DFT results

gadolinium silver copper oxide Gd16AgCu15O48 (C2/m) / HSE (remark: the magnetic order is undecided) / magnetic moment: 0.00 μB/formula unit
lithium strontium yttrium sulfide LiSrYS3 (C2/m) / r²SCAN / magnetic moment: 0.00 μB per formula unit
Pb2NiMoO6 (Fm-3m) / HSEsol (remark: other calculations of this phase find no net moment) / net magnetic moment: 2.0 μB/formula unit
LiBe4Al intermetallic (F-43m) / r²SCAN / magnetic moment per formula unit: 0.00 μB
platinum aluminum telluride PtAl2Te4 (I4/m) / HSE06+D3 / net magnetic moment: 0.00 μB/formula unit
Ce2Pd2In intermetallic (P4/mbm) / r²SCAN (remark: doubtful) / magnetic moment per formula unit: 1.65 μB
AmNiBN (P4/nmm) / r²SCAN / magnetic moment per formula unit: 0.00 μB
lanthanum gold silicide LaAuSi (Pmmm) / r²SCAN / net magnetic moment: 0.00 μB per formula unit
CaSn(AsO4)2 (C2/m) / r²SCAN / total magnetic moment: 0.00 μB per formula unit
rhodium palladium indium carbide Rh4Pd2In2C (P4/mmm) / r²SCAN / net moment per formula unit: 0.00 μB
calcite-type FeBO3 / GGA-PBE / total spin moment: 0.00 μB per formula unit
V4Mn2Fe3 intermetallic (P-3m1) / r²SCAN / total spin moment per formula unit: 4.99 μB